First-principles data

At the r²SCAN level, YIrGa4 (space group Cmcm) shows a volume of 17.9 Å³ per atom. According to r²SCAN, Nb1 Ru2 Ti1 (space group Pm3̄m) has a volume of 15.1 Å³ per atom. According to PET-OMat-S (machine-learned potential), Al2SnSe (space group I-42d) has a volume of 27.7 Å³ per atom. According to SevenNet-l3i5 (machine-learned potential), Bi1 La2 O2 (space group I4/mmm) ((001) plane strained biaxially by -0.8%) has a volume of 23.7 Å³ per atom.